Calculated properties

cadmium oxide (CdO) (space group #221) by DFT (r2SCAN) => total spin moment 0.00 μB per formula unit